Simulation summary

At the r2SCAN meta-GGA level, the Ti 2p core level of Ti2Se (Pnnm) (reference: titanium, in space group 194) shows a binding energy from the Fermi level of 453.76 eV, a binding energy shift of -0.04 eV, an initial state part of the shift of 0.05 eV and a screening part of the shift of -0.09 eV.
According to r2SCAN meta-GGA, lanthanum rhodium palladium phosphide (La2RhPd3P4) (P-4m2) has a states at the Fermi level of 0.41 per eV per atom.
According to HSE06 hybrid DFT, C14H18Cl2N2S2 (P21/c) has a calculated band gap of 3.19 eV.
At the r2SCAN+U level, α-FeLiPO4 shows a rms displacement along one axis at 298 K (Li) of 0.131 Å, a rms displacement along one axis at 298 K (Fe) of 0.076 Å, a rms displacement along one axis at 298 K (P) of 0.067 Å and a rms displacement along one axis at 298 K (O) of 0.087 Å.
At the r2SCAN+rVV10 level, C16H16O2S (P-1) shows a shear modulus of 6.9 GPa, a Young's modulus of 17.6 GPa, a Poisson ratio of 0.28, a density of 1.41 g/cm³, a hydrostatic bulk modulus of 13.0 GPa and a universal anisotropy index of 2.1.
According to r2SCAN + SOC, lead magnesium manganese chloride (PbMgMnCl6) (P-31c) has a magnetic anisotropy constant of -0.056 MJ/m³ and a magnetic anisotropy energy of -0.078 meV per magnetic atom.
According to HSE06 hybrid DFT, potassium calcium copper chloride (KCaCuCl4) (P21/m) has a calculated least direct gap of 4.57 eV and a calculated band gap with spin-orbit coupling of 4.47 eV.
At the r2SCAN meta-GGA level, GdPd3 (Pm-3m) shows an interband ε2 (3 eV) of 23 and an interband ε2 (5 eV) of 11.